Crystal; Space group; Case; Theory; Remark; Result
Co3CrN4; I-42m; -; r²SCAN; -; "unscreened plasma frequency 1.93 eV; root mean square (RMS) electron velocity on the Fermi surface 2.29 ×10⁵ m/s; resistivity–mean free path product (ρλ) 34.0 ×10⁻¹⁶ Ω m²; smallest intraband plasma frequency 1.75 eV; ħω_p (max) 2.02 eV; ρ × λ (best axis) 31.4 ×10⁻¹⁶ Ω m²"
Mg5CdTeS2Se3; Pmm2; -; LDA; -; enthalpy of formation -1.1 eV per atom
magnesium mercury oxide MgHgO2; R-3m; holes; HSE06 with spin–orbit coupling; -; "max. power factor/τ (T = 300 K) 16 ×10¹⁰ W/(m K² s); max. power factor/τ (T = 600 K) 47 ×10¹⁰ W/(m K² s); max. power factor/τ (T = 900 K) 75 ×10¹⁰ W/(m K² s)"
lead vanadium oxide Pb2VO4; I4/mmm; using the Ba2VO4 cell parameters; optB86b-vdW; -; calculated band-gap energy 0.0 eV
intermetallic Nb3Ru4Cu; I4/mmm; -; r²SCAN; -; mean atomic volume 15 Å³ per atom
Ce3AlVS7; P63; -; r²SCAN; -; "maximum sphere-projected spin moment 2.18 μ_B; avg. spin splitting (VBM − 1 eV to VBM) 0.002 eV; average spin splitting within 1 eV above the conduction band minimum 0.004 eV; relative energy of the lowest-lying non-altermagnetic spin structure (lowest altermagnet taken as zero) -0.7 meV per magnetic atom"
NbVCr; Imma; -; r²SCAN; the magnetic order is undecided; net magnetic moment μ 0.0 μ_B/atom
C32H20Cu2Mo4N4O17; P-1; -; r²SCAN+rVV10; -; net magnetic moment μ 0.0 μ_B/atom
PdCoO2(01-12) on CdTe(100); -; -; r²SCAN+rVV10 with HSE06 band edges; this method failed a lab check: a barrier's change between two metals on one substrate; "electron barrier height 0.523 eV; hole barrier height 0.768 eV"
Ba4Se3S; Cmmm; -; r²SCAN+rVV10; -; calculated band-gap energy 2.3 eV
RaCu2O4; I41/a; -; r²SCAN; -; enthalpy of formation -1.3 eV per atom
wolframite-type ScNbO4; P2/c; +3% biaxial strain in the (001) plane, other dimensions held; PBEsol; -; "strain-induced change in total energy 24.46 meV per atom; mean biaxial stress (tension positive) 10.60 GPa"
Ca3NbO6; P21; -; r²SCAN; -; "shear modulus 50 GPa; Young modulus 130 GPa"
KCN7; P21/c; -; r²SCAN; -; "dimensionless Fröhlich coupling strength for electrons 12.2; ⟨ħω_LO⟩ 21 meV"
magnesium zinc arsenide MgZnAs2; P21/c; -; r²SCAN+rVV10; -; "ρ_calc 4.85 g/cm³; energy of cohesion 2.78 eV per atom"
iron boride FeB4; P63/mmc; -; r²SCAN; -; "magnetic polarization J 0.36 T; spin polarisation at the Fermi level -35 %"